## 4H SiC(10-10) on Pmmm KAuO2(011)
r2SCAN+rVV10 results
work of separation per unit area: 2.14 J/m²
closest atomic contact across the interface: 1.58 Å
interfacial dipole shift: 1.35 eV

## Mn₂GeBr₆ (C2/m), two-dimensional crystal, 2 layers
rMS-RPBEl results
largest single-site spin moment (m_max): 4.520 Bohr magnetons

## L12 Fe₃Ga (Pm3̄m), dilute-limit Zr incorporation
DFT-r2SCAN results
remark: it replaces Fe; with a chemical potential of -0.14 eV for the replaced atom
impurity solution energy relative to its pure element: 0.91 eV

## GeVF₄ (Pmn2₁)
DFT-HSE06 results
largest unsigned sphere-projected magnetic moment among vanadium sites: 2.22 Bohr magnetons

## NiCu₂Al₃ (Cmmm)
MACE-MPA-0 (machine-learned potential) results
min. optical phonon freq. at Γ (imag. as negative): 28.16 1/cm

## RbLiZn3O4 (Cm)
DFT-r2SCAN results
hole effective mass at 15° from the normal to the bc plane: 1.4 m_e
effective hole mass parallel to b: 1.7 m_e
hole effective mass at 15° from the c axis: 6.2 m_e

## ullmannite nickel antimony sulfide, Ni_Sb + Sb_Ni antisite pair, charge: 0
DFT-r2SCAN results
formation energy of a close antisite pair: 3.66 eV

## CaScNi₁₀ (Pmmm)
r2SCAN + spin-orbit coupling results
magnetocrystalline anisotropy coefficient: 0.56 MJ/m³
magnetocrystalline anisotropy (MCA): 0.054 meV per magnetic atom
magnetic anisotropy field HK: 4.4 T
magnetic hardness parameter √(K/(μ₀M_s²)): 2.65
theoretical limit of the magnetic energy product (BH)_max: 20 kJ/m³
μ₀M_spin: 0.32 T

## GdBi11O12(SO3)6 (P1)
DFT-r2SCAN results
mass density: 7.63 g/cm³
decomposition energy ΔEd (compound minus competing phases): 85 meV per atom
E_coh per atom: 4.21 eV per atom

## BaZnOPo (P6₃mc)
DFT-PBEsol results
remark: doubtful: two programs disagree under PBEsol
εs: 14.0

## Hf₃Cu₂In₃ (P6̄2m)
DFT-r2SCAN results
volume-normalized absorption cross section of a small nanosphere in water (400–700 nm): 14 μm²/μm³
volume-normalized absorption cross section of a small nanosphere in water (700–1350 nm): 3.5 μm²/μm³

## zirconium tetrafluoride (P1̄)
DFT-r2SCAN results
mean phonon frequency ⟨ω⟩ for Zr atoms: 241 1/cm
mean phonon frequency ⟨ω⟩ for F atoms: 319 1/cm

## K₄Na₂SbAs (P6̄m2)
r2SCAN+rVV10 results
root-mean-square displacement of K along one axis at 0 K: 0.070 Å
root-mean-square displacement of Na along one axis at 0 K: 0.079 Å
root-mean-square displacement of Sb along one axis at 0 K: 0.045 Å
root-mean-square displacement of As along one axis at 0 K: 0.052 Å

## Sc₃MgGa₂ (P3̄m1)
DFT-r2SCAN results
Sc 3d PDOS at EF (states/eV/Sc atom): 0.90
Ga 4s PDOS at EF (states/eV/Ga atom): 0.018
Ga 4p PDOS at EF (states/eV/Ga atom): 0.16

## YbZn₁₃ (Fm3̄c)
DFT-r2SCAN results
volume per atom: 15.4 A^3/atom

## Tl2TeBr6 (P4/mnc), electrons
r2SCAN + spin-orbit coupling results
peak relaxation-time-normalized power factor at 300 K: 7.7 ×10¹⁰ W/(m K² s)
peak relaxation-time-normalized power factor at 600 K: 18 ×10¹⁰ W/(m K² s)
peak relaxation-time-normalized power factor at 900 K: 23 ×10¹⁰ W/(m K² s)

## Mg₂RhAu (Fm3̄m)
DFT-r2SCAN results
intraband plasma frequency: 6.52 eV
root-mean-square Fermi velocity: 6.88 ×10⁵ m/s
product of electrical resistivity ρ and carrier mean free path λ: 8.92 ×10⁻¹⁶ Ω m²

## selenium tetrafluoride (P2₁), at 2 GPa
SCAN0 results
calculated energy band gap: 6.80 eV

## γ'-molybdenum monocarbide
MS2 results
volume per atom: 10.3 A^3/atom

## Ti3AuN (Cmcm)
DFT-r2SCAN results
average Ti Bader charge: 1.34 e
average Au Bader charge: -2.06 e
average N Bader charge: -1.97 e

## La₄Hg₃Zn (P4/mmm), at 8 GPa
DFT-HSE06 results
volume per atom: 25.8 A^3/atom

## Nb₂Se₂S (P2₁/m)
DFT-r2SCAN results
real dielectric function ε1(633 nm): 10
absorptive part ε2 of the complex permittivity for 633 nm light: 9.4

## aluminium phosphate (I4̄)
PET-OMAD-S (machine-learned potential) results
remark: without LO-TO splitting
highest Γ-point phonon frequency: 1084 1/cm

## copper cadmium tin sulfide (Pmn2₁), point defect F(S), site 2a at 0 0.32 0.9
r2SCAN with HSE06 band edges results
no. of unpaired electrons for defect charge +1: 0.00
no. of unpaired electrons for defect charge 0: 1
no. of unpaired electrons for defect charge -1: 0.00